Simulation summary

compound, space group, method, remark, result
MgTe, P63/mmc, r2SCAN+rVV10, -, unit cell volume 208.0 Å³; number of atoms in the cell 8
Ag4In2SbSn, Pmm2, PBE+D3, -, conventional cell volume 175.8 Å³; number of formula units Z 1
F8SiSr2, C2/m, hybrid DFT (HSE06), -, cell volume (Z = 2) 315.8 Å³; volume per atom 14.35 Å³
Al4CaMg, F-43m, PET-OMAD-S (machine-learned potential), -, cell volume V (24 atoms) 474.1 Å³
Hg2PbSe2Te, P3m1, SCAN+rVV10, -, unit cell volume (Z = 1) 157.4 Å³
Hf2MnTi3, R-3m, DFT (r2SCAN), -, "volume of the unit cell (hexagonal axes, 18 atoms) 312.3 Å³; volume per atom 17.35 Å³"
Ge5Sc2, Imma, DFT (r2SCAN), -, conventional cell volume (140 atoms) 2892 Å³; volume per atom 20.66 Å³
NdNi4Ag, F-43m, PBEsol+U, doubtful, cell volume V (24 atoms) 337.2 Å³; volume per atom 14.05 Å³
BCLi, P63/mmc, DFT (r2SCAN), -, volume of the conventional unit cell 45.54 Å³; number of atoms in the cell 6
HfSe4Ti, I41/amd, DFT-PBEsol, -, cell volume (24 atoms) 603.6 Å³
HfNW, P4/nmm, DFT (LDA), -, cell volume (6 atoms) 76.42 Å³; volume per atom 12.74 Å³
CdNaO2Tl, C2/m, DFT-PBEsol, -, volume of the conventional unit cell 355.0 Å³; number of atoms in the cell 20